CoSiN2 in I-42d
functional: r2SCAN+rVV10
unit-cell volume (Z = 4): 159.5 Å³

Ba2Fe4P3Br3 in Amm2
functional: PET-OMat-S (machine-learned potential)
unit cell volume (24 atoms): 571.5 Å³